DFT results

Task: estimate the r²SCAN result for orthorhombic ScMo (space group Imma, orthorhombic).
Answer: electrons per atom (filled shells, Sc 3d) 1.8, band centre from the Fermi level (filled shells, Sc 3d) -1.49 eV, electrons per atom (filled shells, Mo 4d) 5.4 and band centre from the Fermi level (filled shells, Mo 4d) -2.02 eV

Task: estimate the r²SCAN result for rhombohedral Sr2Ca2Pd15 (space group R-3m, rhombohedral).
Answer: electrons per atom (filled shells, Pd 4d) 9.4 and band centre from the Fermi level (filled shells, Pd 4d) -2.41 eV

Q: What does r²SCAN give for monoclinic Y3Pt4Ga7 (space group C2/m, monoclinic)?
A: The electrons per atom (filled shells, Ga 4p) is 2.2 and the band centre from the Fermi level (filled shells, Ga 4p) is -3.55 eV.

Q: What does r²SCAN give for orthorhombic CaLa5Zn6 (space group Cmmm, orthorhombic)?
A: The electrons per atom (filled shells, La 5d) is 2.8, the band centre from the Fermi level (filled shells, La 5d) is -1.59 eV, the electrons per atom (filled shells, La 4f) is 0.2, the band centre from the Fermi level (filled shells, La 4f) is -0.92 eV, the electrons per atom (filled shells, Zn 3d) is 9.9 and the band centre from the Fermi level (filled shells, Zn 3d) is -7.20 eV.

Task: estimate the r2SCAN+rVV10 result for orthorhombic Cu2HgSnTe2S2 (space group Fmm2, orthorhombic).
Answer: electrons per atom (filled shells, Sn 5p) 2.1, electrons per atom (filled shells, Te 5s) 1.8, band centre from the Fermi level (filled shells, Te 5s) -11.75 eV, electrons per atom (filled shells, Te 5p) 4.6, band centre from the Fermi level (filled shells, Te 5p) -3.16 eV and electrons per atom (filled shells, S 3p) 4.8

Task: estimate the r2SCAN+rVV10 result for tetragonal C14H6CoKN2O8 (space group I41/a, tetragonal).
Answer: electrons per atom (filled shells, O 2p) 4.7, band centre from the valence band top (filled shells, O 2p) -3.34 eV, electrons per atom (filled shells, N 2p) 3.4, band centre from the valence band top (filled shells, N 2p) -5.49 eV, electrons per atom (filled shells, H 1s) 0.7 and band centre from the valence band top (filled shells, H 1s) -6.09 eV

Task: estimate the r2SCAN+rVV10 result for trigonal V2MoSe4S2 (space group P3m1, trigonal).
Answer: electrons per atom (filled shells, S 3p) 4.3 and band centre from the valence band top (filled shells, S 3p) -3.86 eV

Q: What does r²SCAN give for hexagonal LaAuO2 (space group P63/mmc, hexagonal)?
A: The electrons per atom (filled shells, O 2p) is 4.8 and the band centre from the valence band top (filled shells, O 2p) is -2.60 eV.